DFT results

r2SCAN with the coupling to phonons gives Sc<sub>8</sub>C<sub>2</sub>N<sub>3</sub> (C2/m, no. 12) a linear specific heat coefficient γ<sub>el</sub> (r2SCAN, incl. any SOC correction) of 11.24 mJ/(mol K²).
Eliashberg theory (on r2SCAN's linear response, with PBEsol's spin-orbit correction) gives Ba8Pt3Ag (R-3m) a linear specific heat coefficient γ<sub>el</sub> (r2SCAN, incl. any SOC correction) of 22.59 mJ/(mol K²), an anisotropic Eliashberg Tc with the r2SCAN functional (incl. SOC correction, if any) of 0.0 K, an electron-phonon coupling constant λ of 0.21, a superconducting transition temperature from isotropic Eliashberg theory of 0.0 K, a λ⟨ω²⟩ (r2SCAN, with any SOC correction) of 11 meV² and a r2SCAN logarithmically averaged phonon energy ħω_log, with the spin-orbit coupling correction if any of 5.9 meV.
r2SCAN with the coupling to phonons gives Sc<sub>3</sub>AsSe<sub>2</sub> (Immm, no. 71) a linear specific heat coefficient γ<sub>el</sub> (r2SCAN, incl. any SOC correction) of 9.65 mJ/(mol K²).
r2SCAN with the coupling to phonons gives Ti<sub>3</sub>Ni<sub>2</sub>Zn<sub>3</sub> (R-3m, no. 166) (spin-orbit: if heavy) a linear specific heat coefficient γ<sub>el</sub> (r2SCAN, incl. any SOC correction) of 11.17 mJ/(mol K²).
r2SCAN with the coupling to phonons predicts that Y<sub>3</sub>Pd<sub>2</sub> (R-3, no. 148) has a linear specific heat coefficient γ<sub>el</sub> (r2SCAN, incl. any SOC correction) of 19.93 mJ/(mol K²).
r2SCAN with the coupling to phonons gives KSc<sub>3</sub>Se<sub>4</sub> (P6<sub>3</sub>/mmc, no. 194) a linear specific heat coefficient γ<sub>el</sub> (r2SCAN, incl. any SOC correction) of 14.87 mJ/(mol K²).
Eliashberg theory (on r2SCAN's linear response, with PBEsol's spin-orbit correction) gives Hf<sub>3</sub>NbC<sub>4</sub> (R-3m, no. 166) a linear specific heat coefficient γ<sub>el</sub> (r2SCAN, incl. any SOC correction) of 6.97 mJ/(mol K²), an anisotropic Eliashberg Tc with the r2SCAN functional (incl. SOC correction, if any) of 4.0 K, an electron-phonon coupling constant λ of 0.57, a r2SCAN-based isotropic Migdal–Eliashberg critical temperature corrected for spin-orbit interaction where applicable of 3.8 K, a relative spread of the superconducting gap over the Fermi surface (r2SCAN, with any SOC correction) of 30 % and a clean-limit London penetration depth (r2SCAN, with any spin-orbit correction) of 58 nm.
r2SCAN with the coupling to phonons predicts that ScAsS (P3m1, no. 156) (spin-orbit: if heavy) has a linear specific heat coefficient γ<sub>el</sub> (r2SCAN, incl. any SOC correction) of 2.03 mJ/(mol K²).
r2SCAN with the coupling to phonons predicts that Sc<sub>2</sub>InSe<sub>4</sub> (Cmcm, no. 63) has a linear specific heat coefficient γ<sub>el</sub> (r2SCAN, incl. any SOC correction) of 6.68 mJ/(mol K²).
r2SCAN with the coupling to phonons predicts that Zr<sub>4</sub>CN<sub>3</sub> (R-3m, no. 166) has a linear specific heat coefficient γ<sub>el</sub> (r2SCAN, incl. any SOC correction) of 9.15 mJ/(mol K²).
r2SCAN with the coupling to phonons gives Ti<sub>6</sub>ON<sub>2</sub> (Pnnm, no. 58) (spin-orbit: if heavy) a linear specific heat coefficient γ<sub>el</sub> (r2SCAN, incl. any SOC correction) of 8.76 mJ/(mol K²).
Eliashberg theory (on r2SCAN's linear response, with PBEsol's spin-orbit correction) gives PdSb<sub>3</sub> (Im-3, no. 204) a linear specific heat coefficient γ<sub>el</sub> (r2SCAN, incl. any SOC correction) of 8.39 mJ/(mol K²), an anisotropic Eliashberg Tc with the r2SCAN functional (incl. SOC correction, if any) of 1.8 K, an electron-phonon coupling constant λ of 0.58, a superconducting transition temperature from isotropic Eliashberg theory of 1.5 K, a relative spread of the superconducting gap over the Fermi surface (r2SCAN, with any SOC correction) of 48 % and a λ<sub>L</sub> (clean limit) of 72 nm.
r2SCAN with the coupling to phonons predicts that Y3MgO (Pm-3m) has a linear specific heat coefficient γ<sub>el</sub> (r2SCAN, incl. any SOC correction) of 6.21 mJ/(mol K²).
r2SCAN with the coupling to phonons gives Ti<sub>3</sub>RuRh<sub>2</sub>SiP<sub>2</sub> (Amm2, no. 38) (spin-orbit: if heavy) a linear specific heat coefficient γ<sub>el</sub> (r2SCAN, incl. any SOC correction) of 17.68 mJ/(mol K²).
r2SCAN with the coupling to phonons predicts that ScMo<sub>2</sub>C<sub>2</sub>H (Imm2, no. 44) (spin-orbit: if heavy) has a linear specific heat coefficient γ<sub>el</sub> (r2SCAN, incl. any SOC correction) of 12.44 mJ/(mol K²).
r2SCAN with the coupling to phonons gives Sr<sub>3</sub>Ga<sub>3</sub>Al (C2/m, no. 12) a linear specific heat coefficient γ<sub>el</sub> (r2SCAN, incl. any SOC correction) of 11.19 mJ/(mol K²).
Eliashberg theory (on r2SCAN's linear response, with PBEsol's spin-orbit correction) predicts that ZrSnSi (C2/c, no. 15) has a linear specific heat coefficient γ<sub>el</sub> (r2SCAN, incl. any SOC correction) of 3.33 mJ/(mol K²), an anisotropic Eliashberg Tc with the r2SCAN functional (incl. SOC correction, if any) of 0.6 K, an electron-phonon coupling constant λ of 0.44, a superconducting transition temperature from isotropic Eliashberg theory of 0.6 K, a clean-limit London penetration depth (r2SCAN, with any spin-orbit correction) of 47 nm and a ξ<sub>clean</sub> (r²SCAN, incl. spin-orbit coupling correction, if any) of 1300 nm.